Calculations on orthorhombic TaYN₂O (Pmc2₁) with r2SCAN+D3(BJ) yield a conventional cell volume (10 atoms) of 129.0 Å³ and a volume per atom of 12.90 Å³.